DFT results

Within r2SCAN shifted to the HSE06 gap, In2GeS4 (No. 62) is found to have a theoretical energy difference ΔE (absorption onset minus band gap) of 0.70 eV, a threshold energy for direct absorption of 10 per micrometer of 3.06 eV, a direct absorption coefficient at 589 nm of 3.1 per μm and a photovoltaic efficiency limit of a 0.5 μm film from direct optical transitions of 19.5 %.
Fm-3m YSb(100) on F-43m GaSb(100) was studied in r2SCAN+rVV10 (remark: this method failed a lab check: work of separation), where its W_sep equals 1.11 J/m^2.
Within r²SCAN, Ca2TiSn2O8 (No. 12) (at a temperature of 300 K) is found to have a median mean free path Λ of thermal energy carriers of 54 nm, a median group velocity of heat-carrying phonons of 3.4 km s⁻¹ and a median phonon lifetime (heat-carrying modes) of 15 ps.
Ag2ZnPbTe4 (No. 121) was studied in GGA-PBEsol, where its lowest zone-centre optic mode frequency (negative when imaginary) equals 32.38 1/cm.
Within HSE, ZrMo6S8 (No. 148) is found to have a theoretical electronic band gap of 0.64 eV.
Rb3Ca2US6 (No. 12) was studied in r2SCAN+rVV10 shifted to the HSE06 gap, where its refractive index at 589 nm normal to the ab plane equals 2.08, its refractive index for 589 nm light polarised parallel to the b-axis equals 2.15 and its refractive index at 589 nm for light polarized along a equals 2.15.
Ca2Mn7P4 (No. 31) was studied in r²SCAN, where its volume equals 15.9 Å3/atom.
Ba3Li3CdAu4 (Cm) was studied in PET-MAD-S 1.6 (machine-learned potential) (remark: without LO-TO splitting), where its highest phonon wavenumber at q = 0 (without LO–TO splitting) equals 328 1/cm.
Within r²SCAN, CrCoPt2 (No. 123) is found to have a magnitude of C_Q(Co) of 20.5 MHz and a maximum cobalt nuclear quadrupole resonance (NQR) frequency of 4.40 MHz.
Within r2SCAN+rVV10, PtOF2 (No. 29) is found to have an energy above the ground-state hull of 40 meV atom⁻¹, a cohesive energy of 3.81 eV/atom, a crystallographic density D_x of 9.15 g cm⁻³ and an energy of formation including the spin-orbit interaction of -1.149 eV/atom.
Within r2SCAN + spin-orbit coupling, conduction electrons in Ag2HgSiTe3Se (No. 8) (remark: The undoped crystal's own electrons and holes change the coefficient by 10 μV/K or more up to 10¹⁸ per cm³ at 600 K and up to 10¹⁹ at 900 K, and the second set's often at heavier doping and lower temperature too. Those values hang on the gap, and on giving electrons and holes the same relaxation time. r2SCAN usually makes a gap too narrow. HSE06 gives these bands a gap of 0.83 eV) is found to have a max. power factor/τ (T = 300 K) of 7.4 ×10¹⁰ W/(m K² s), a max. power factor/τ (T = 600 K) of 24 ×10¹⁰ W/(m K² s) and a max. power factor/τ (T = 900 K) of 41 ×10¹⁰ W/(m K² s).
ZnHgSe2 (Cm) was studied in vdW-DF2, where its volume equals 29.7 Å3/atom.